First-principles data

Task: estimate the r2SCAN result for Ca₂Yb(BO₃)₂ (C2/m, #12).
Answer: average volume per atom 12 Å^3/atom

Task: estimate the r2SCAN result for Sc₃B₅Bi (P-3m1, #164).
Answer: average volume per atom 13 Å^3/atom

Task: estimate the r2SCAN result for Y₃CoSn₃ (C2/m, #12).
Answer: average volume per atom 25 Å^3/atom

Task: estimate the r2SCAN+rVV10 result for C₁₅H₁₂N₂O (P-1, #2).
Answer: average volume per atom 9 Å^3/atom

Q: What does r2SCAN give for Ti₃PSe₃ (I4₁32, #214)?
A: The average volume per atom is 19 Å^3/atom.

Q: What does r2SCAN give for NaAgIn2Se4 (R-3m)?
A: The average volume per atom is 23 Å^3/atom.

Task: estimate the LDA result for NaBaTa₂O₆ (P4/mmm, #123).
Answer: average volume per atom 13 Å^3/atom

Q: What does r2SCAN+rVV10 give for C28H24N2S2 (P-1)?
A: The average volume per atom is 10 Å^3/atom.

Q: What does r2SCAN+rVV10 give for Sc₄ZrSb₅ (Immm, #71)?
A: The average volume per atom is 25 Å^3/atom.

Task: estimate the MACE-MPA-0 (machine-learned potential) result for MgCd₃Hg₂Te₆ (P3m1, #156) (+2.4% uniaxial strain along [1-100]).
Answer: average volume per atom 37 Å^3/atom

Q: What does r2SCAN give for Ta₆NiRu (Pm-3, #200)?
A: The average volume per atom is 17 Å^3/atom.

Task: estimate the r2SCAN+U result for Ra₂PtPuO₆ (Fm-3m, #225).
Answer: average volume per atom 15 Å^3/atom

Q: What does r2SCAN give for AgAlPbS4 (C2)?
A: The average volume per atom is 25 Å^3/atom.

Q: What does HISS+SOC give for Hf₃NbCN₃ (Amm2, #38)?
A: The average volume per atom is 11 Å^3/atom.

Q: What does r2SCAN give for Nb₃Al₂ (P4/mbm, #127) (at 5 GPa)?
A: The average volume per atom is 17 Å^3/atom.

Task: estimate the r2SCAN result for NbGe (Fm-3m).
Answer: average volume per atom 18 Å^3/atom